First-principles data

Formula, Symmetry, System, Functional, Longitudinal modulus CL as entered in AMSET [GPa]
BiAs2S4, P1, -, strained cells' stresses (r2SCAN+rVV10), 40
Cd8Te7Se, F-43m, -, strained cells' stresses (r2SCAN+rVV10), 63
In4Se5, C2, "temperature: 600, bands: hse06, carriers: electrons, doping: 19", strained cells' stresses (r2SCAN+rVV10), 50